Calculated properties

| compound | symmetry | system | method | remark | result |
|---|---|---|---|---|---|
| Ge6 Mn6 Zn1 | P6/mmm | - | r2SCAN | - | colour parameter L* 79; a* coordinate in CIELAB color space -2; color parameter b* 2; chroma (C*<sub>ab</sub>) 3 |
| Cd1 Na2 O4 Ti1 | I-4 | - | r2SCAN | - | ΔE<sub>f</sub> -2.26 eV/atom |
| Y4Zr3O12 | P1 | - | r2SCAN shifted to the HSE06 gap | - | 589 nm refractive index for polarization 57° off the c-axis 2.00; real part of the refractive index at 589 nm with the electric field 24° off the a axis 2.04; refractive index n at 34° from [010] (λ = 589 nm) 2.04 |
| Gd4Ga2O9 | P21/c | - | r2SCAN | - | square root of the per-axis mean-square displacement (MSD) of Gd at 298 K 0.071 Å; square root of the per-axis mean-square displacement (MSD) of Ga at 298 K 0.068 Å; square root of the per-axis mean-square displacement (MSD) of O at 298 K 0.087 Å |
| Ca2 Ga1 Ni2 | C2/c | - | r2SCAN | - | abs(C<sub>Q</sub>) for Ni 13.1 MHz; maximum nickel nuclear quadrupole resonance (NQR) frequency 6.94 MHz; Ga-site V<sub>zz</sub> -4.34 ×10²¹ V/m²; (V<sub>xx</sub> − V<sub>yy</sub>)/V<sub>zz</sub> at the Ga site 0.41; abs(C<sub>Q</sub>) for Ga 17.9 MHz; maximum gallium nuclear quadrupole resonance (NQR) frequency 9.21 MHz |
| Ag1 Al1 | Pmmn | - | r2SCAN | - | 450 nm reflectance 69 %; 550 nm reflectance 74 %; 633 nm reflectance 73 %; 650 nm reflectance 73 % |
| Al2 Cu2 S3 Se1 | C2 | - | r2SCAN | - | n<sub>b</sub> 2.501 |
| (001)-oriented Ca2 Co6 P5 surface | I4/mmm | outermost layer a half-occupied layer of Ca, subsurface P, 2 Co and P | r2SCAN | - | γ<sub>avg</sub> 1.04 J m⁻²; mean tensile surface stress averaged over in-plane directions 3.4 N/m |
| Ba1 Li2 S4 Si1 | I-42m | calculated at 300 K | r2SCAN | - | lattice thermal conductivity along the a axis within a single 100 nm grain 2.2 W/m-K; b-axis lattice thermal conductivity of a single 100 nm grain 2.2 W/m-K; single-grain lattice thermal conductivity κ<sub>l</sub> (c axis, 100 nm grain) 1.9 W/m-K |
| Pd2 Ti3 Zn3 | Immm | - | r2SCAN | - | titanium 3d density of states at the Fermi energy per eV per titanium atom 0.83; palladium 4d density of states at the Fermi energy per eV per palladium atom 0.16; zinc 3d density of states at the Fermi energy per eV per zinc atom 0.011 |
| Lu5 Ni1 Pb3 | P6<sub>3</sub>/mcm | - | r2SCAN | - | absorption cross section per particle volume (C<sub>abs</sub>/V) for a small sphere immersed in water, 400 to 700 nm 15 μm²/μm³; absorption cross section per particle volume (C<sub>abs</sub>/V) for a small sphere immersed in water, 700 to 1350 nm 6.2 μm²/μm³ |
| Y3FeMg5 | P-62m | - | PBEsol | not the ground state | bulk modulus K 46 GPa |